Computed values

Q: What does DFT-HSE06 give for rhombohedral AgK2Cs3Sb2 [R-3m] (-4.5% biaxial strain in the (0001) plane, other dimensions held)?
A: The frequency of the lowest Γ-point optical mode (negative values denote imaginary frequencies) is 42.10 1/cm.

Task: estimate the HSE12s+SOC result for cubic RhPt3 [Pm-3m].
Answer: frequency of the lowest Γ-point optical mode (negative values denote imaginary frequencies) 131.1 1/cm

Q: What does DFT-r2SCAN give for rhombohedral HgMgS2 [R-3m]?
A: The frequency of the lowest Γ-point optical mode (negative values denote imaginary frequencies) is 83.77 1/cm, the ⟨ε∞⟩ is 5.361, the direction-averaged n(0) is 2.315 and the extraordinary minus ordinary refractive index is 0.819.

Task: estimate the DFT-PBEsol result for tetragonal BiMgRb [P4/nmm].
Answer: frequency of the lowest Γ-point optical mode (negative values denote imaginary frequencies) 52.03 1/cm